DFT results

Ti3Cu3C in Fd-3m, No. 227 was studied in r2SCAN, where its volume of the conventional unit cell equals 1420 Å³, its number of atoms in the cell equals 112 and its volume per atom equals 12.68 Å³.
Within LDA, tetragonal ZrOS in P4/nmm is found to have a volume of the conventional unit cell of 78.76 Å³ and a number of formula units Z of 2.
Within r2SCAN+U, MnPO4 in P-1 is found to have a volume of the conventional unit cell of 148.0 Å³ and a number of atoms in the cell of 12.
MnPd5Pt6 in Immm, No. 71 was studied in r2SCAN, where its volume of the conventional unit cell equals 360.7 Å³ and its number of formula units Z equals 2.
SrLaAlGeO6 in F-43m was studied in r2SCAN, where its volume of the conventional unit cell (Z = 4) equals 438.4 Å³.
Within r2SCAN+SOC, TaHf7N4 in P3m1, No. 156 is found to have a volume of the conventional unit cell (Z = 1) of 181.6 Å³.
AgTaOCl4 in C2, No. 5 was studied in r2SCAN+rVV10, where its volume of the conventional unit cell (14 atoms) equals 312.1 Å³.
TiNb3B4 in Pmm2, No. 25 was studied in PET-OMAD-S (machine-learned potential), where its volume of the conventional unit cell (8 atoms) equals 88.11 Å³ and its volume per atom equals 11.01 Å³.
Within LDA, V3Al3BiSb2 in C2 is found to have a volume of the conventional unit cell (Z = 2) of 299.1 Å³.
Within r2SCAN, Mn3Ga2Al2 in C2/m is found to have a volume of the conventional unit cell of 194.3 Å³ and a number of atoms in the cell of 14.
MoTaAlC in P63mc, No. 186 was studied in BEEF-vdW, where its volume of the conventional unit cell (8 atoms) equals 111.6 Å³ and its volume per atom equals 13.94 Å³.
Within LDA, GeBiSe in C2/m, No. 12 is found to have a volume of the conventional unit cell of 338.9 Å³ and a number of atoms in the cell of 12.